Computed values

Ni3PtSi4 (Pm) | r²SCAN | cell volume (8 atoms) 101.8 Å³
CsRbTe (P4/nmm) | PET-MAD-S 1.6 (machine-learned potential) | cell volume V (Z = 2) 333.2 Å³
CsSbCl6 (R-3) | GGA-PBEsol | unit-cell volume (hexagonal axes, Z = 3) 723.7 Å³ | volume per atom 30.15 Å³
ZnTe (P6_422) | GGA-PBEsol | volume of the conventional unit cell 150.9 Å³ | number of formula units Z 3 | volume per atom 25.15 Å³
alpha-Rb2Te (Pnma) | r2SCAN+rVV10 | unit cell volume 539.4 Å³ | number of formula units Z 4
PtSSe (C2/m) | PBE+D3(BJ) | cell volume V 222.0 Å³ | number of atoms in the cell 12
Li2Tl2STe3 (C2) | mBEEF | conventional cell volume 499.1 Å³ | number of formula units Z 2
Hf4TlN2 (Cmcm) | r²SCAN | volume of the conventional unit cell 447.2 Å³ | number of formula units Z 4